Ge5SSe3Te in I4mm
functional: PET-OMAD-S (machine-learned potential)
unit-cell volume: 445.4 Å³
number of formula units Z: 2
volume per atom: 22.27 Å³

SrAu5Zn in I-4m2
functional: r²SCAN
cell volume V (Z = 2): 275.6 Å³

petzite Ag3AuTe2
functional: r²SCAN
cell volume V: 1145 Å³
number of atoms in the cell: 48

ZrMnPd6 in P4/mmm
functional: r²SCAN
volume of the conventional unit cell (8 atoms): 123.8 Å³

ScTi2Ru4Bi in I4/mmm
functional: GGA-PBEsol
unit cell volume (16 atoms): 246.6 Å³
volume per atom: 15.41 Å³

Al4Ge in R-3m
functional: MACE-MPA-0 (machine-learned potential)
cell volume V (hexagonal axes): 1134 Å³
number of formula units Z: 9
volume per atom: 25.20 Å³

TiV3 in P4/nmm
functional: HISS
remark: doubtful: it relaxed to a cell whose proportions differ from the given one's by over 8%
volume of the conventional unit cell: 113.6 Å³
number of formula units Z: 2

Y7RhV8O32 in I-4
functional: r2SCANh
conventional cell volume: 1112 Å³
number of atoms in the cell: 96
volume per atom: 11.58 Å³